orthorhombic Sb2Se3 in Pnma by HSE06+D3 -> unit cell volume 551.9 Å³, number of atoms in the cell 20, volume per atom 27.59 Å³
AuNiSn in #139 by r2SCAN -> unit cell volume 207.6 Å³, number of formula units Z 4
HgCd2SeTe2 in I-4m2 by Stillinger-Weber (force field) -> unit cell volume (Z = 2) 380.3 Å³
Tl3CeF7 in Cm by r2SCAN -> unit cell volume (Z = 2) 441.8 Å³
Sr3WSe6 in C2/m by r2SCAN -> unit cell volume 586.9 Å³, number of atoms in the cell 20
CaPd₂Cd in #225 by AM05 -> unit cell volume (Z = 4) 293.8 Å³, volume per atom 18.36 Å³
In6IrTeSe in P-62c by PET-MAD-S 1.6 (machine-learned potential) -> unit cell volume 445.1 Å³, number of formula units Z 2
PtCu₅ in #123 by PBEsol -> unit cell volume (6 atoms) 71.79 Å³, volume per atom 11.96 Å³
CuHg₂InS₄ in #31 by r2SCAN -> unit cell volume (16 atoms) 375.4 Å³
SO₃ in #14 by rVV10 -> unit cell volume (16 atoms) 211.4 Å³
AgAu₅Zn₄ in #12 by r2SCAN -> unit cell volume 320.4 Å³, number of atoms in the cell 20
K3FeNi2F9 in P63/mmc by PBE+U -> unit cell volume (30 atoms) 432.9 Å³
ScPdPtAu in #119 by r2SCAN -> unit cell volume 132.1 Å³, number of atoms in the cell 8
Li3FeF6 in P21/c by r2SCAN+U -> unit cell volume (Z = 2) 195.8 Å³
Sn₄C in #164 by r2SCAN -> unit cell volume 2522 Å³, number of atoms in the cell 80
ZnIn₂Te₄ in #121 by r2SCAN+rVV10 -> unit cell volume 470.0 Å³, number of formula units Z 2